When IrLuK2O6 (Fm-3m, no. 225) is calculated with DFT (r2SCAN), the unscreened Drude plasma energy is 1.63 eV, the energy of the lowest plasmon mode is 0.56 eV, the spectral width of the transmission window above the plasmon is 0.00 eV, the solar absorptance at zero transmittance is 65 %, the luminous transmittance of a 10 nm thick film is 46 % and the mean imaginary part of the interband dielectric function from 800 to 2500 nm is 7.2. When Ir3LaP (I4mm, no. 107) is calculated with DFT (r2SCAN), the ε2^inter(3 eV) is 16 and the ε2^inter(5 eV) is 8.1.